{"formula": "Rh2RuTa3", "sg": "Imma, orthorhombic", "xc": "r²SCAN", "states at the Fermi level [per eV per atom]": 0.84}
{"formula": "AlIn2Ag8", "sg": "C2/m, monoclinic", "xc": "r²SCAN", "states at the Fermi level [per eV per atom]": 0.25}
{"formula": "CrUSe3", "sg": "Pnma", "xc": "r²SCAN", "states at the Fermi level [per eV per atom]": 0.46}
{"formula": "Mn5Si", "sg": "P4/mmm, tetragonal", "xc": "r²SCAN", "states at the Fermi level [per eV per atom]": 0.56}
{"formula": "Nb4Ta2Si5", "sg": "Ibam, orthorhombic", "xc": "r²SCAN", "states at the Fermi level [per eV per atom]": 0.46}
{"formula": "TiZnAl", "sg": "Imma", "xc": "r²SCAN", "states at the Fermi level [per eV per atom]": 0.45}
{"formula": "Cu3Ti3N", "sg": "Fd-3m, cubic", "xc": "r²SCAN", "states at the Fermi level [per eV per atom]": 0.77}
{"formula": "RuVZr", "sg": "Imma, orthorhombic", "xc": "r²SCAN", "states at the Fermi level [per eV per atom]": 0.76}
{"formula": "Ce2CmN3", "sg": "Immm, orthorhombic", "xc": "r²SCAN", "states at the Fermi level [per eV per atom]": 0.62}
{"formula": "AgScY2O", "sg": "P4/mmm, tetragonal", "xc": "r²SCAN", "states at the Fermi level [per eV per atom]": 0.83}
{"formula": "Al5Ru6Cr", "sg": "Cmmm, orthorhombic", "xc": "r²SCAN", "states at the Fermi level [per eV per atom]": 0.55}
{"formula": "γ2′-CdAu", "xc": "r²SCAN", "states at the Fermi level [per eV per atom]": 0.25}